Computed values

## CsAg2CrCl8 (space group P-1, No. 2)
r²SCAN+U+rVV10 results
mh* at 6° from [10−1]: 1.9 m₀
effective mass of holes at 7° to the ac-plane normal: 12 m₀

## C13H16N4OS (space group P-1, No. 2)
r²SCAN+rVV10 results
mh* at 16° from [1−10]: 20 m₀
mh* at 18° from [110]: 39 m₀

## CoF3 (space group C2/m)
r²SCAN+U+rVV10 results
b-axis hole effective mass: 12 m₀
hole eff. mass (4° from c): 14 m₀
mh at 4° to the (100) plane normal: 32 m₀

## C4H4N6S4Zn (space group P2_12_12_1, No. 19)
r²SCAN+rVV10 results
effective hole mass along the crystallographic c axis: 6.7 m₀
b-axis hole effective mass: 22 m₀
hole mass along the a-axis: 43 m₀

## KTlIn2Cl8 (space group I-4, No. 82)
r²SCAN+rVV10 results
mh (∥ ab): 3.5 m₀
effective hole mass along the crystallographic c axis: 12 m₀

## K2BaP2O7 (space group R32, No. 155)
r2SCAN meta-GGA results
mh (∥ ab): 20 m₀
effective hole mass along the crystallographic c axis: 26 m₀

## MgGa2Br4 (space group C2/m, No. 12)
r²SCAN+rVV10 results
hole eff. mass (19° from c): 1.3 m₀
mh at 19° to the (100) plane normal: 2.3 m₀
b-axis hole effective mass: 3.9 m₀

## SrBi3O4Cl3 (space group I4mm, No. 107)
r²SCAN+rVV10 results
mh (∥ ab): 1.2 m₀